crystal & symmetry & theory & result & observed \\
\hline
HfIr$_2$Zn & Fm$\bar{3}$m & r²SCAN & mass density 16.94 g/cm^3; cohesive energy per atom 6.32 eV/atom; DOS at the Fermi level 0.08 per eV per atom & - \\
AlB$_2$BiO$_6$ & R$\bar{3}$ & r²SCAN & mass density 5.76 g/cm^3; E$_{compound}$ − E$_{competing}$ phases 3 meV per atom; cohesive energy per atom 6.01 eV/atom & - \\
AgO & P4/mbm & GGA-PBE & mass density 7.20 g/cm^3; E$_{compound}$ − E$_{competing}$ phases 42 meV per atom; cohesive energy per atom 2.88 eV/atom; DOS at the Fermi level 0.51 per eV per atom & AgO (P21/c): density 7.483 g/cm³ (298 K) \\
BiNiO3 & P21/c & r2SCAN+rVV10 & mass density 9.44 g/cm^3; E$_{compound}$ − E$_{competing}$ phases 16 meV per atom; cohesive energy per atom 4.42 eV/atom; DOS at the Fermi level 0.03 per eV per atom & - \\
AgCoCrS3 & R3m & r²SCAN & mass density 4.56 g/cm^3; cohesive energy per atom 3.97 eV/atom & - \\
defect chalcopyrite Ga$_2$Se$_4$Zn & - & r2SCAN+rVV10 & mass density 5.21 g/cm^3; E$_{compound}$ − E$_{competing}$ phases -28 meV per atom; cohesive energy per atom 3.41 eV/atom & density 5.21 g/cm³ (defect chalcopyrite, structure uncertain) \\
Nb$_6$SbSn & Pm$\bar{3}$ & r²SCAN & mass density 8.93 g/cm^3; E$_{compound}$ − E$_{competing}$ phases -2 meV per atom; cohesive energy per atom 5.85 eV/atom; DOS at the Fermi level 1.11 per eV per atom & - \\
CdTiO3 & R3c & r²SCAN & mass density 6.12 g/cm^3; cohesive energy per atom 5.37 eV/atom & CdTiO3 (orthorhombic, Pnma): density 6.5 g/cm³ (298 K) \\